Computed values

We ran r2SCAN on B1 magnesium sulfide and found that its r2SCAN gap without the coupling is 3.46 eV.
We ran r2SCAN on Zn8TeSe7 in F-43m and found that its r2SCAN gap without the coupling is 1.60 eV.
We ran r2SCAN on C4H5N9Zn in P21/c and found that its r2SCAN gap without the coupling is 4.33 eV.
We ran r2SCAN on GaF3 in R-3c and found that its r2SCAN gap without the coupling is 6.22 eV. Measurements on GaF3 (R-3c) find a band gap of 9.8 eV.
We ran r2SCAN on K2NaMoO3F3 in P42nm and found that its r2SCAN gap without the coupling is 3.34 eV.
When C6H6AgNO2 in P21/c is calculated with r2SCAN, the r2SCAN gap without the coupling is 3.28 eV.
When CaGeF6 in P312 is calculated with r2SCAN, the r2SCAN gap without the coupling is 7.41 eV.
We ran r2SCAN on Ca2P2S6 in R-3 and found that its r2SCAN gap without the coupling is 3.08 eV.